DFT results

When Na5TiCl8 [Cmmm] is calculated with r2SCAN+U+rVV10, the electron mass (along c) is 11 m_e, the electron mass (along a) is 13 m_e and the electron mass (along b) is 13 m_e.